Q: What does LDA give for monoclinic SbSeCl (C2/m)?
A: The unit cell volume is 307.6 Å³, the number of formula units Z is 4 and the volume per atom is 25.64 Å³.

Q: What does PBEsol give for hexagonal CdTe (P6₃/mmc)?
A: The unit cell volume (Z = 2) is 109.8 Å³.

Task: estimate the PET-OMat-S (machine-learned potential) result for ScAlSn (Cmcm).
Answer: unit cell volume (12 atoms) 258.0 Å³

Q: What does HSE06 give for Sc3Al5O12 (R3)?
A: The unit cell volume (hexagonal axes, 60 atoms) is 569.4 Å³.